Computed values

AgSbF6 (Fm-3m, No. 225) | LDA | unit cell volume (Z = 4) 591.7 Å³
Hg6S5Te (P3m1) | PBEsol | unit cell volume 323.2 Å³ | number of atoms in the cell 12
Hg2TeSe (P-4m2, No. 115) | Stillinger-Weber (force field) | unit cell volume 123.4 Å³ | number of formula units Z 1
SnZnK2Te4 (I-42m, No. 121) | r2SCAN | unit cell volume 540.7 Å³ | number of formula units Z 2 | volume per atom 33.79 Å³
ordered Mg0.75Zn0.25O (P-6m2, No. 187) | HSE06 | unit cell volume (8 atoms) 88.80 Å³ | volume per atom 11.10 Å³
CeBr3F (Pmma, No. 51) | r2SCAN+rVV10 | unit cell volume (10 atoms) 266.9 Å³ | volume per atom 26.69 Å³
Cu2LaSi2 (Fmmm, No. 69) | PET-OMAD-S (machine-learned potential) | unit cell volume (20 atoms) 330.3 Å³
Mn2CaO4 (Pbcm, No. 57) | revTPSS | unit cell volume (28 atoms) 303.5 Å³
Cu2TlTe2 (I4/mmm) | PET-MAD-S 1.6 (machine-learned potential) | unit cell volume (Z = 2) 247.7 Å³
BaAsBS4 (C2/m, No. 12) | r2SCAN | unit cell volume 720.1 Å³ | number of atoms in the cell 28
Ta2ZrC3 (Immm, No. 71) | PET-OMAD-S (machine-learned potential) | unit cell volume (12 atoms) 137.1 Å³
Al2IrCo (Pmma, No. 51) | PBEsol | unit cell volume 102.2 Å³ | number of formula units Z 2 | volume per atom 12.78 Å³
Ni3MnTe4 (P-43m, No. 215) | PBEsol (remark: not the ground state; doubtful: the run may have ended in a false, metastable or unconverged electronic or spin state) | unit cell volume 169.5 Å³ | number of formula units Z 1
RhIr3CaSr (R3m, No. 160) | r2SCAN | unit cell volume (hexagonal axes, Z = 3) 332.3 Å³
Li3BiO4 (C2/m) | r2SCAN | unit cell volume (Z = 2) 163.7 Å³ | volume per atom 10.23 Å³
V3MnLi2O8 (R3m, No. 160) | PET-OMat-S (machine-learned potential) | unit cell volume (hexagonal axes) 454.8 Å³ | number of atoms in the cell 42 | volume per atom 10.83 Å³